Computed values

strontium bismuth fluoride Sr5Bi3F in I4/mcm / r2SCAN+rVV10 / convex hull distance ΔE_hull: 0.0 meV atom⁻¹ / cohesive energy Ec: 3.70 eV per atom / theoretical density: 5.94 g/cm3 / formation enthalpy with spin-orbit coupling: -1.653 eV per atom
InPuCl5 in C2/c / r2SCAN+rVV10 / convex hull distance ΔE_hull: 226 meV atom⁻¹ / cohesive energy Ec: 3.62 eV per atom / theoretical density: 4.31 g/cm3 / formation enthalpy with spin-orbit coupling: -1.788 eV per atom
FePO4 in P-1 / r2SCAN+U / convex hull distance ΔE_hull: 0.0 meV atom⁻¹ / theoretical density: 3.21 g/cm3 [measured: FePO4 (α, trigonal, P3121): density 3.02 g/cm³]
RbAgBiCl6 in C2 / r2SCAN+rVV10 / convex hull distance ΔE_hull: 66 meV atom⁻¹ / cohesive energy Ec: 2.84 eV per atom / theoretical density: 3.55 g/cm3 / formation enthalpy with spin-orbit coupling: -1.191 eV per atom
Ni15O28 in P-1 / r2SCAN+U / convex hull distance ΔE_hull: 139 meV atom⁻¹ / theoretical density: 4.89 g/cm3
CsBeP in C2/m / r2SCAN+rVV10 / convex hull distance ΔE_hull: 0.0 meV atom⁻¹ / cohesive energy Ec: 3.35 eV per atom / theoretical density: 3.59 g/cm3
cesium rubidium gold antimonide Cs3RbAu2Sb2 in Pm / r2SCAN+rVV10 / convex hull distance ΔE_hull: 4 meV atom⁻¹ / cohesive energy Ec: 2.66 eV per atom / theoretical density: 5.85 g/cm3 / formation enthalpy with spin-orbit coupling: -0.602 eV per atom
C2H4K2N2O5 in P2_1/c / r2SCAN+rVV10 / convex hull distance ΔE_hull: 331 meV atom⁻¹ / cohesive energy Ec: 4.28 eV per atom / theoretical density: 2.08 g/cm3
C12H12CuN12 in C2/c / r2SCAN+rVV10 / convex hull distance ΔE_hull: 306 meV atom⁻¹ / cohesive energy Ec: 4.81 eV per atom / theoretical density: 1.82 g/cm3
bismuth sulfide Bi2S3 in C2/m / r2SCAN+rVV10 / convex hull distance ΔE_hull: 60 meV atom⁻¹ / cohesive energy Ec: 3.26 eV per atom / theoretical density: 6.33 g/cm3 / formation enthalpy with spin-orbit coupling: -0.272 eV per atom [measured: Bi2S3 (D5_8 type, Pnma): formation enthalpy -149 kJ/mol (298 K); Bi2S3 (Pnma): cohesive energy 2.89 eV per atom (heats of formation); Bi2S3 (bismuthinite, stibnite type, Pnma): density 6.8081 g/cm³ (299 K, X-ray diffraction)]
KCmMo2O8 in I-4 / r²SCAN / convex hull distance ΔE_hull: 10 meV atom⁻¹ / cohesive energy Ec: 5.79 eV per atom / theoretical density: 5.91 g/cm3 / net magnetic moment: 0.00 μB per formula unit / formation enthalpy with spin-orbit coupling: -2.558 eV per atom
barium lutetium tungsten oxide Ba3Lu2WO9 in P-3m1 / r²SCAN / convex hull distance ΔE_hull: 0.0 meV atom⁻¹ / cohesive energy Ec: 6.51 eV per atom / theoretical density: 8.05 g/cm3 / formation enthalpy with spin-orbit coupling: -3.285 eV per atom
cadmium phosphide CdP4 in P2_1/c / r²SCAN / convex hull distance ΔE_hull: 0.0 meV atom⁻¹ / cohesive energy Ec: 3.06 eV per atom / theoretical density: 3.79 g/cm3 [measured: density 3.9 g/cm³ (monoclinic)]
C17H15BrO3S in P-1 / r2SCAN+rVV10 / convex hull distance ΔE_hull: 208 meV atom⁻¹ / cohesive energy Ec: 5.00 eV per atom / theoretical density: 1.72 g/cm3
ordered Cs2.5Rb0.5Bi in P-6m2 / r2SCAN+rVV10 / convex hull distance ΔE_hull: 21 meV atom⁻¹ / cohesive energy Ec: 1.74 eV per atom / theoretical density: 4.39 g/cm3 / formation enthalpy with spin-orbit coupling: -0.513 eV per atom
TlBa2LaO5 in Cmc21 / r²SCAN / convex hull distance ΔE_hull: 22 meV atom⁻¹ / cohesive energy Ec: 5.20 eV per atom / theoretical density: 7.17 g/cm3 / formation enthalpy with spin-orbit coupling: -2.498 eV per atom